Calculated properties

Crystal & Symmetry & Theory & Result \\
\hline
Th$_{2}$B$_{2}$C$_{3}$ & No. 58 & DFT (r2SCAN) & energy above hull 0.0 meV/atom; cohesive energy 7.27 eV/atom; states at Fermi level 0.18 per eV per atom; unenhanced Sommerfeld coefficient 3.01 mJ/(mol K²); density 9.02 g/cm³; formation energy with spin-orbit coupling -0.536 eV/atom \\
La11Pd4Ge6 & C2/m & DFT (r2SCAN) & energy above hull 42 meV/atom; cohesive energy 4.84 eV/atom; states at Fermi level 0.54 per eV per atom; unenhanced Sommerfeld coefficient 26.7 mJ/(mol K²); density 6.81 g/cm³ \\
La$_{6}$GeS$_{5}$ & No. 12 & r²SCAN+rVV10 & energy above hull 4 meV/atom; cohesive energy 5.98 eV/atom; states at Fermi level 0.42 per eV per atom; unenhanced Sommerfeld coefficient 11.9 mJ/(mol K²); density 5.63 g/cm³ \\
LaSc$_{2}$Ag$_{2}$Sn$_{2}$ intermetallic & No. 166 & DFT (r2SCAN) & energy above hull 87 meV/atom; cohesive energy 4.02 eV/atom; states at Fermi level 0.58 per eV per atom; unenhanced Sommerfeld coefficient 9.52 mJ/(mol K²); density 6.74 g/cm³; formation energy with spin-orbit coupling -0.554 eV/atom \\